monoclinic NaAuSe$_{2}$ (C2/m)
functional: DFT-PBEsol
mass per unit volume: 6.078 g cm⁻³
average nearest-neighbour interatomic distance: 2.616 angstrom
unit cell dimension a: 9.525 angstrom
unit-cell parameter b: 3.781 angstrom
length of lattice vector c: 6.894 angstrom
β (conventional cell): 123.7 °